1. Co2Ni2Pt [C2/m]: r2SCAN EFG Vzz (Co) 3.66 ×10²¹ V/m², asymmetry parameter of the electric field gradient at Co 0.15, unsigned quadrupole coupling constant (QCC) of Co 37.1 MHz, highest nuclear quadrupole resonance frequency of cobalt 7.94 MHz, EFG Vzz (Ni) -0.52 ×10²¹ V/m²
2. monoclinic YBrCl2 [No. 12]: r2SCAN+rVV10 EFG Vzz (Cl) -3.89 ×10²¹ V/m², asymmetry parameter of the electric field gradient at Cl 0.51, unsigned quadrupole coupling constant (QCC) of Cl 7.68 MHz, highest nuclear quadrupole resonance frequency of chlorine 4.00 MHz